C20H14N6PdS4 (space group #2) by r2SCAN+rVV10 -> G-modulus 5.0 GPa, elastic modulus 13.5 GPa, transverse contraction ratio 0.34, theoretical density 1.85 g/cm³, hydrostatic bulk modulus 12.8 GPa, A^U 8.9
YbRh2SiP (space group I4mm) by r2SCAN -> nearest-neighbour bond length d(Si–P) 2.32 Å, nearest-neighbour bond length d(Rh–Si) 2.38 Å, nearest-neighbour bond length d(Yb–P) 3.04 Å
Pt2RhHf2MgSb3 (space group #156) by r2SCAN -> enthalpy of formation -0.97 eV atom⁻¹
1T-ZrS2, electrons by PBEsol on HSE06 bands -> 300 K charge-carrier drift mobility parallel to the a-axis 38 cm²/(V s), drift mobility μ_c along c at T = 300 K 13 cm²/(V s)
La3NbO7 (space group Cmcm) by r2SCAN -> electron DOS mass m_de 4.7 m_0, conduction-band effective DOS at 300 K 2.6e+20 cm⁻³, gap to the next-higher conduction band 0.23 eV, hole effective mass m_h* 2.2 m_0, m_dh* 2.9 m_0, effective density of states for holes at T = 300 K 1.2e+20 cm⁻³
AlNdH6 (space group #166) by r2SCAN -> electron eff. mass (ab plane) 0.24 m_0, electron effective mass along c 0.93 m_0
t-VLaO4, Al_{V} defect, site fraction 1/8 by rMS-RPBEl -> net spin magnetization integrated over the cell 2 μ_B, largest on-site spin moment 0.349 μ_B
Ga2ZnAg4Ca (space group #166) by r2SCAN -> cell volume per atom 19.0 Å³/atom
Sc2MnK3S6 (space group #12) by r2SCAN -> splitting between the top valence band and the next same-spin band 0.25 eV
ZnPb3Se2Te2 (space group #38) by PET-OMAD-S (machine-learned potential) -> cell volume per atom 30.0 Å³/atom
Ru2FeMn (space group #123) by r2SCAN -> Mn 3d PDOS per atom integrated over occupied states 5.5, occupied Mn 3d band center relative to the Fermi level -2.99 eV, Fe 3d PDOS per atom integrated over occupied states 6.4, occupied Fe 3d band center relative to the Fermi level -3.61 eV, Ru 4d PDOS per atom integrated over occupied states 7.5, occupied Ru 4d band center relative to the Fermi level -2.75 eV
MoScB4 (space group #71) by r2SCAN -> (ρλ)_max (worst transport axis) 14.7 ×10⁻¹⁶ Ω m²